Computed values

Task: estimate the r2SCAN result for Au8AlSn2 in C2/m.
Answer: absorptive part of the interband relative permittivity at 0.5 eV 120, absorptive part of the interband relative permittivity at 0.75 eV 73, absorptive part of the interband relative permittivity at 1 eV 47, absorptive part of the interband relative permittivity at 1.25 eV 34, absorptive part of the interband relative permittivity at 1.5 eV 25 and absorptive part of the interband relative permittivity at 2 eV 18

Q: What does r2SCAN give for Zr2Pd2P3 in C2/m?
A: The absorptive part of the interband relative permittivity at 0.5 eV is 46, the absorptive part of the interband relative permittivity at 0.75 eV is 37, the absorptive part of the interband relative permittivity at 1 eV is 34, the absorptive part of the interband relative permittivity at 1.25 eV is 27, the absorptive part of the interband relative permittivity at 1.5 eV is 25 and the absorptive part of the interband relative permittivity at 2 eV is 19.

Q: What does r2SCAN give for Mg5Nb3N8 in R-3m?
A: The absorptive part of the interband relative permittivity at 3 eV is 5.4 and the absorptive part of the interband relative permittivity at 5 eV is 3.8.

Q: What does r2SCAN give for YGeS in P4/nmm?
A: The absorptive part of the interband relative permittivity at 3 eV is 5.5 and the absorptive part of the interband relative permittivity at 5 eV is 5.8.

Task: estimate the r2SCAN result for BaMgGa in Pnma.
Answer: absorptive part of the interband relative permittivity at 3 eV 12 and absorptive part of the interband relative permittivity at 5 eV 3.6

Task: estimate the r2SCAN result for HfOsP in P-62m.
Answer: absorptive part of the interband relative permittivity at 0.5 eV 27, absorptive part of the interband relative permittivity at 0.75 eV 30, absorptive part of the interband relative permittivity at 1 eV 29, absorptive part of the interband relative permittivity at 1.25 eV 24, absorptive part of the interband relative permittivity at 1.5 eV 19 and absorptive part of the interband relative permittivity at 2 eV 16

Task: estimate the r2SCAN result for HoRuGe in Pnma.
Answer: absorptive part of the interband relative permittivity at 3 eV 14 and absorptive part of the interband relative permittivity at 5 eV 9.7

Task: estimate the r²SCAN+rVV10 result for AuSb3S in P21/m.
Answer: absorptive part of the interband relative permittivity at 0.5 eV 78, absorptive part of the interband relative permittivity at 0.75 eV 70, absorptive part of the interband relative permittivity at 1 eV 57, absorptive part of the interband relative permittivity at 1.25 eV 50, absorptive part of the interband relative permittivity at 1.5 eV 42 and absorptive part of the interband relative permittivity at 2 eV 35

Task: estimate the r2SCAN result for Mg2Ga9Sn in P4/mmm.
Answer: absorptive part of the interband relative permittivity at 3 eV 6.3 and absorptive part of the interband relative permittivity at 5 eV 1.5

Q: What does r2SCAN give for LaAgZn3 in Cmcm?
A: The absorptive part of the interband relative permittivity at 3 eV is 6.6 and the absorptive part of the interband relative permittivity at 5 eV is 7.2.

Q: What does r2SCAN give for Mg8Al in I4/mmm?
A: The absorptive part of the interband relative permittivity at 3 eV is 2.6 and the absorptive part of the interband relative permittivity at 5 eV is 0.51.

Task: estimate the r2SCAN result for LaY6In in P4/mmm.
Answer: absorptive part of the interband relative permittivity at 3 eV 11 and absorptive part of the interband relative permittivity at 5 eV 5.6

Task: estimate the r2SCAN result for Sr3Ni4Sn4 in Immm.
Answer: absorptive part of the interband relative permittivity at 0.5 eV 63, absorptive part of the interband relative permittivity at 0.75 eV 31, absorptive part of the interband relative permittivity at 1 eV 29, absorptive part of the interband relative permittivity at 1.25 eV 19, absorptive part of the interband relative permittivity at 1.5 eV 14 and absorptive part of the interband relative permittivity at 2 eV 11

Q: What does r²SCAN+rVV10 give for GeIrS3 in P21/m?
A: The absorptive part of the interband relative permittivity at 3 eV is 12 and the absorptive part of the interband relative permittivity at 5 eV is 9.7.

Task: estimate the r2SCAN result for Ba2CaZn6 in P6/mmm.
Answer: absorptive part of the interband relative permittivity at 3 eV 4.5 and absorptive part of the interband relative permittivity at 5 eV 4.1

Task: estimate the r2SCAN result for Ta2VRh in Ama2.
Answer: absorptive part of the interband relative permittivity at 0.5 eV 99, absorptive part of the interband relative permittivity at 0.75 eV 74, absorptive part of the interband relative permittivity at 1 eV 53, absorptive part of the interband relative permittivity at 1.25 eV 49, absorptive part of the interband relative permittivity at 1.5 eV 50 and absorptive part of the interband relative permittivity at 2 eV 42